{"formula": "AgS2SeY4", "sg": "P2/m", "xc": "DFT-r2SCAN", "density of states at the Fermi level [per eV per atom]": 0.61}
{"formula": "As3Ni4Sr", "sg": "P4/mmm", "xc": "DFT-r2SCAN", "abs(C_Q) for Ni [MHz]": 4.77, "highest-frequency Ni NQR line [MHz]": 2.48}
{"formula": "NiRe2O8·4H2O", "sg": "P-1", "xc": "r²SCAN+U+rVV10", "magnetization [T]": 0.094}
{"formula": "Sc5Co2PtIn2", "sg": "P4/mbm", "xc": "DFT-r2SCAN", "remark": "metallic, and in good metals electrons carry most of the heat", "bulk-to-shear modulus ratio": 2.65, "compressional wave velocity [km s⁻¹]": 4.56, "transverse elastic wave velocity v_t [km s⁻¹]": 2.28, "mean sound velocity v_m [km s⁻¹]": 2.56, "Debye temperature θ_D [K]": 285, "minimum lattice thermal conductivity κ_min [W m⁻¹ K⁻¹]": 0.71}